monoclinic Ti2Ta2N5 (titanium tantalum nitride) in C2/m, No. 12 by r²SCAN -> mass per unit volume 9.12 g cm⁻³, cohesive energy E_c 7.01 eV/atom, density of states at the Fermi level 0.28 per eV per atom
CePdIn4 in Cmcm, (001) surface, ending in half a plane of CePdIn over In by r²SCAN -> WF 3.6 eV
monoclinic Hf2Cr2Si2C in C2/m, No. 12 by r²SCAN -> closest Cr–C contact distance 1.87 Å, closest Cr–Si contact distance 2.33 Å, closest Hf–C contact distance 2.40 Å
rhombohedral Ga3AsS3 in R3m, No. 160, temperature: 300 by Boltzmann equation in r2SCAN+rVV10 -> average lattice thermal conductivity at room temperature (r2SCAN+rVV10) 14.0 W/m-K, smallest principal value of the lattice thermal conductivity tensor at room temperature from the Boltzmann transport equation with r²SCAN 13.46 W/m-K, r2SCAN Boltzmann-transport lattice thermal conductivity anisotropy (highest/lowest direction) at room temperature 1.12, average frequency-normalised phonon linewidth at room temperature (Boltzmann transport, r2SCAN) 0.68 %, off-diagonal fraction κ_OD/κ_L at room temperature (BTE, r2SCAN) 0.87 %
tetragonal Ta-Cu-Au compound TaCu5Au4 in P4/mmm, No. 123 by r²SCAN -> resistivity × MFP, worst axis 33.2 ×10⁻¹⁶ Ω m²
trigonal HfMoS3Te in P3m1, No. 156, ε_biax = -0.8% in the (0001) plane by r2SCAN+rVV10 -> near-Fermi-level density of states (DOS, window half-width ≈ 0.2 eV) 0.292 states/eV per atom, strain energy 1.854 meV per atom, average in-plane stress (σ_xx + σ_yy)/2 (tensile > 0) -1.743 GPa
monoclinic BaIr2Si9 (barium iridium silicide) in C2/c, No. 15, (001) surface, Si termination above 2 Si, from the bulk band edges by r²SCAN -> surface ionization energy 4.5 eV
orthorhombic Li3NbSe4 (lithium niobium selenide) in Pna2_1, No. 33, (110) surface by r2SCAN+rVV10 -> surface energy σ 0.3 J m-2
P63/mmc BN(0001) on Cmce P(010) by r2SCAN+rVV10 with HSE06 band edges -> valence band offset E_v(BN) − E_v(P) -2.30 eV, conduction band offset E_c(BN) − E_c(P) 2.82 eV
monoclinic K2PbNpSe4 (potassium lead neptunium selenide) in P2/m, No. 10 by HSE06 -> calculated minimum direct band gap 1.53 eV
monoclinic C16H10O6 in P2_1/c, No. 14 by r2SCAN+rVV10 -> electron band mass 4.70 mₑ
orthorhombic Na3AgO2(001) covered by cubic Ar(110) by r2SCAN+rVV10 with HSE06 band edges -> valence band offset E_v(Ar) − E_v(Na3AgO2) -8.37 eV, conduction band offset E_c(Ar) − E_c(Na3AgO2) -0.256 eV
orthorhombic Ca-Rh-Au compound Ca5Rh2Au2 in Cmce, No. 64 by r²SCAN -> interband contribution to ε_2 at 3 eV 8.8, interband contribution to ε_2 at 5 eV 4.0
gamma-TeO2, [001] axis strained uniaxially by -1% by r²SCAN -> electron band mass 0.67 mₑ
monoclinic MnSe2O5 in C2/c, No. 15 by r2SCAN+U -> formation energy from the elements -1.2 eV/atom
wurtzite GaN, Mn_Ga–Ge_Ga complex by HSE06 -> binding energy E_b (energy released on pairing) for E_F at the VBM -0.75 eV, binding energy E_b (energy released on pairing) for E_F at midgap 0.52 eV, binding energy E_b (energy released on pairing) for E_F at the CBM 0.53 eV, binding energy E_b (energy released on pairing) for neutral defects 2.12 eV